First-principles data

| formula | symmetry | method | max. phonon frequency at q = 0 (r2SCAN, without NAC) [1/cm] | softest optical mode frequency at the Γ point (r2SCAN, negative for an unstable mode) [1/cm] | upper limit of the r2SCAN phonon spectrum [1/cm] | lowest phonon frequency at cell-doubling wave vectors from r2SCAN (negative values denote imaginary modes) [1/cm] |
|---|---|---|---|---|---|---|
| Fr$_2$CsH$_3$ | Cmcm | r²SCAN, harmonic | 639 | 18 | 708 | -4 |